Calculated properties

Crystal  Symmetry  System  Functional  Lowest optical phonon frequency at Γ (imaginary shown as negative) [cm-1]
Zr5Co  P4/mmm  +4.5% [100]/[001] shear strain  EAM (force field)  72.23